Computed values

Ba2N3Nb (010) (C2/c, monoclinic), outermost layer 2 Ba, subsurface 2 N, 2 Ba and 2 N by DFT-r2SCAN => surface formation energy 0.5 J m-2
Co5Mn6Ni (001) (Immm, orthorhombic), t_film = 18.0 Å by MEAM (force field) => surface formation energy 1.5 J m-2
Fe9ThZr2 (01-12) (R-3m, rhombohedral) by DFT-r2SCAN => surface formation energy 2.2 J m-2
BiISr2 (11-20) (R-3m, rhombohedral), t_film = 7.3 Å by DFT-r2SCAN => surface formation energy 0.6 J m-2
D023-Ga3Zr (001) by DFT (LDA) => surface formation energy 1.5 J m-2
ScRhTe (P63mc), (10-12) surface by DFT-r2SCAN => surface formation energy 0.9 J m-2
Ca3Ni4Ge4 (Immm), (510) surface, no spin by DFT-r2SCAN => surface formation energy 0.8 J m-2
BiLa8Sn5 (301) (I-4, tetragonal) by r2SCAN+rVV10 => surface formation energy 1.1 J m-2
Na2Se4TaV (11-20) (P-6m2, hexagonal), t_film = 8.6 Å by DFT-PBEsol (remark: doubtful) => surface formation energy 1.0 J m-2
Al2ScZn (221) (P4/mmm, tetragonal) by DFT-r2SCAN => surface formation energy 1.5 J m-2
TaW7 (100) (P4/mmm, tetragonal) by DFT-r2SCAN => surface formation energy 3.5 J m-2
AsCa (10-10) (P-62m, hexagonal), t_film = 4.5 Å by DFT-PBEsol => surface formation energy 0.9 J m-2